Q: What does r²SCAN give for BaAlF6 in R-3m?
A: The ΔE_hull is 81 meV atom⁻¹, the cohesion energy is 4.85 eV/atom, the D(E_F) is 0.45 per eV per atom, the γ_band is 8.56 mJ/(mol K²) and the density is 4.27 g/cm^3.